## RuAlN2 (P-4m2)
GGA-PBEsol results
lowest optical phonon at the zone centre (negative if imaginary): 186.5 cm⁻¹

## beta-Sn (I41/amd), +4.5% biaxial strain in the (001) plane, other dimensions held
GGA-PBE results
lowest optical phonon at the zone centre (negative if imaginary): 29.07 cm⁻¹

## Y2C (R-3m), -1.5% uniaxial strain along [0001]
r²SCAN results
lowest optical phonon at the zone centre (negative if imaginary): 129.8 cm⁻¹

## wurtzite silicon carbide, under biaxial strain of +3% in the (0001) plane, other dimensions fixed
GGA-PBEsol results
lowest optical phonon at the zone centre (negative if imaginary): 254.3 cm⁻¹
mean electronic relative permittivity: 7.268
long-wavelength refractive index (mean over directions): 2.696
birefringence (extraordinary less ordinary index): 0.027
measured: unstrained SiC (2H, P63mc): electronic permittivity 6.84 (along c), refractive index 2.6686 (at 500 nm); unstrained SiC (phase not stated): size of the birefringence 0.043 (single crystal, at 589 nm)

## Ti2RuC (P63/mmc)
MACE-MPA-0 (machine-learned potential) results
lowest optical phonon at the zone centre (negative if imaginary): 37.98 cm⁻¹

## SrGaSnH (P3m1), under biaxial strain of +1.6% in the (0001) plane, other dimensions fixed
MACE-MPA-0 (machine-learned potential) results
lowest optical phonon at the zone centre (negative if imaginary): 91.49 cm⁻¹

## AlB2-type TaB2 (P6/mmm)
PET-MAD-S 1.6 (machine-learned potential) results
lowest optical phonon at the zone centre (negative if imaginary): 419.1 cm⁻¹

## WMoCuAl5 (P4/mmm)
MACE-MPA-0 (machine-learned potential) results
lowest optical phonon at the zone centre (negative if imaginary): 100.2 cm⁻¹

## ordered Mg0.5Zn0.5O (R-3m), uniaxial strain ∥ [1-100]: +1.6%
PET-OMAD-S (machine-learned potential) results
lowest optical phonon at the zone centre (negative if imaginary): 153.0 cm⁻¹

## GaAl2PAs2 (P3m1), +0.5% uniaxial strain along [0001]
GGA-PBEsol results
lowest optical phonon at the zone centre (negative if imaginary): 61.44 cm⁻¹

## Ta3Ru2Ti (P4/mmm)
r²SCAN results
lowest optical phonon at the zone centre (negative if imaginary): 86.64 cm⁻¹

## ordered W0.5Mo0.5Te2, two-dimensional (2D) nanosheet, +0.8% in-plane biaxial strain
PET-MAD-S 1.6 (machine-learned potential) results
lowest optical phonon at the zone centre (negative if imaginary): 65.40 cm⁻¹

## hcp lead
GGA-PBEsol results
lowest optical phonon at the zone centre (negative if imaginary): 21.59 cm⁻¹

## CaGaSiH (P3m1), -1.5% biaxial strain in the (0001) plane
MACE-MPA-0 (machine-learned potential) results
lowest optical phonon at the zone centre (negative if imaginary): 149.3 cm⁻¹

## HfMoTi2N4 (P4mm)
GGA-PBEsol results
lowest optical phonon at the zone centre (negative if imaginary): 87.64 cm⁻¹

## NbSiC2 (P-4m2)
PET-OMAD-S (machine-learned potential) results
lowest optical phonon at the zone centre (negative if imaginary): 104.7 cm⁻¹

## YScGa2N4 (P4mm)
PET-OMat-S (machine-learned potential) results
lowest optical phonon at the zone centre (negative if imaginary): -244.4 cm⁻¹

## D022 titanium trialuminide, under 6 GPa
rVV10 results
lowest optical phonon at the zone centre (negative if imaginary): 214.2 cm⁻¹

## PbSnO3 (lead metastannate) (P4mm)
GGA-PBEsol results
lowest optical phonon at the zone centre (negative if imaginary): -63.25 cm⁻¹
mean electronic relative permittivity: 5.922

## VO (vanadium monoxide) (Pm-3m), lattice fixed to that of NbO
DFT-LDA results
lowest optical phonon at the zone centre (negative if imaginary): -82.03 cm⁻¹

## TaSiGe2 (R-3m)
GGA-PBEsol results
lowest optical phonon at the zone centre (negative if imaginary): 105.8 cm⁻¹

## Sb2Te3, sheet
PET-MAD-S 1.6 (machine-learned potential) results
lowest optical phonon at the zone centre (negative if imaginary): 46.51 cm⁻¹

## half-Heusler LiAlSi, (110) biaxial strain, ε = +2%
MACE-MPA-0 (machine-learned potential) results
lowest optical phonon at the zone centre (negative if imaginary): 293.1 cm⁻¹

## Ge3Si (P3m1), -1.5% uniaxial strain along [0001]
rSCAN results
lowest optical phonon at the zone centre (negative if imaginary): 62.81 cm⁻¹

## GaAl2NP2 (P3m1)
GGA-PBEsol results
lowest optical phonon at the zone centre (negative if imaginary): 79.82 cm⁻¹

## Ta2WN3 (P-6)
GGA-PBEsol results
lowest optical phonon at the zone centre (negative if imaginary): 138.2 cm⁻¹
resistivity from phonons at 300 K (in the basal plane): 33.19 μΩ cm
resistivity from phonons at 300 K (along c): 45.55 μΩ cm
electron-phonon coupling constant λ: 0.675
electrons' mean free path at 300 K: 4.081 nm

## cristobalite-type boron arsenate, under 10 GPa
GGA-PBEsol results
lowest optical phonon at the zone centre (negative if imaginary): 243.6 cm⁻¹
mean lattice thermal conductivity at 300 K: 31.47 W/(m K)
lattice thermal conductivity across the c axis at 300 K: 29.55 W/(m K)
lattice thermal conductivity along the c axis at 300 K: 35.30 W/(m K)
mean lattice thermal conductivity at 300 K with a single isotope of each element: 31.58 W/(m K)

## VC2 (P6/mmm), lattice fixed to that of VB2
r²SCAN results
remark: doubtful
lowest optical phonon at the zone centre (negative if imaginary): -540.6 cm⁻¹

## Zr2HfC (P63/mmc)
GGA-PBEsol results
lowest optical phonon at the zone centre (negative if imaginary): 45.00 cm⁻¹
resistivity from phonons at 300 K (in the basal plane): 27.06 μΩ cm
resistivity from phonons at 300 K (along c): 27.41 μΩ cm
electron-phonon coupling constant λ: 0.317
electrons' mean free path at 300 K: 8.134 nm

## L12 ScAl3 (Pm-3m), at 5 GPa
DFT-LDA results
lowest optical phonon at the zone centre (negative if imaginary): 263.5 cm⁻¹

## AuCuSn2 (P-3m1)
MACE-MPA-0 (machine-learned potential) results
lowest optical phonon at the zone centre (negative if imaginary): 72.40 cm⁻¹

## α-titanium (P63/mmc), (0001) biaxial strain, ε = -1.2%
spline MEAM (force field) results
lowest optical phonon at the zone centre (negative if imaginary): 132.8 cm⁻¹